## tetragonal Ba4Sn3O10 in I4/mmm, No. 139
r2SCAN meta-GGA results
wavenumber shift per unit pressure of the highest-lying mode: 7.5 cm-1/GPa
Grueneisen coefficient of the highest-lying vibrational mode: 1.46
lowest mode Grüneisen parameter γ_i, excluding modes below 50 cm-1: 0.3
modulus of volume elasticity: 133 GPa

## hexagonal InMo3Te3 in P6_3/m, No. 176
r2SCAN+rVV10 results
wavenumber shift per unit pressure of the highest-lying mode: 0.3 cm-1/GPa
Grueneisen coefficient of the highest-lying vibrational mode: 0.03
lowest mode Grüneisen parameter γ_i, excluding modes below 50 cm-1: 0.03
modulus of volume elasticity: 35 GPa